{"compound": "Pt5Mo3", "space_group": "P4/mmm, no. 123", "method": "PET-OMat-S (machine-learned potential)", "volume of the unit cell [Å³]": 123.5, "number of formula units Z": 1}
{"compound": "Cd3AgK2As3", "space_group": "P4/nmm, no. 129", "method": "r²SCAN", "conventional cell volume [Å³]": 463.5, "number of atoms in the cell": 18}
{"compound": "In2MoTi3", "space_group": "P4/mmm, no. 123", "method": "PET-MAD-S 1.6 (machine-learned potential)", "unit cell volume (6 atoms) [Å³]": 108.0}
{"compound": "Co2RuGeSi2", "space_group": "P4mm, no. 99", "method": "MS-PBEl", "unit cell volume (6 atoms) [Å³]": 70.45, "volume per atom [Å³]": 11.74}
{"compound": "Ni3PbN", "space_group": "Pm-3m", "method": "r²SCAN", "conventional cell volume (Z = 1) [Å³]": 60.35}
{"compound": "C8H8Cl2CuNO2", "space_group": "P-1, no. 2", "method": "r2SCAN+rVV10", "unit cell volume [Å³]": 477.4, "number of formula units Z": 2}
{"compound": "GaIn5SbAs5", "space_group": "Cm, no. 8", "method": "MACE-MPA-0 (machine-learned potential)", "unit cell volume [Å³]": 715.0, "number of formula units Z": 2, "volume per atom [Å³]": 29.79}
{"compound": "BiCd3ClI2", "space_group": "Pm, no. 6", "method": "LDA+SOC", "unit cell volume (7 atoms) [Å³]": 243.7}
{"compound": "Zn2SSe", "space_group": "P3m1, no. 156", "method": "PET-OMat-S (machine-learned potential)", "unit cell volume [Å³]": 87.61, "number of formula units Z": 1, "volume per atom [Å³]": 21.90}
{"compound": "Cd2Mg4S5Se", "space_group": "P3m1", "method": "PET-MAD-S 1.6 (machine-learned potential)", "volume of the conventional unit cell [Å³]": 289.6, "number of atoms in the cell": 12}
{"compound": "ordered Ba0.5Sr0.5O", "space_group": "P4/mmm, no. 123", "method": "r2SCAN+D3(BJ)-ATM", "conventional cell volume (4 atoms) [Å³]": 76.82}
{"compound": "InSbS3", "space_group": "Pnma", "method": "r2SCAN+rVV10", "unit cell volume [Å³]": 473.4, "number of formula units Z": 4}